rev-vdW-DF2 run on NaZnSeH (space group R-3m) finished: unit cell volume (hexagonal axes, 24 atoms) = 445.2 Å³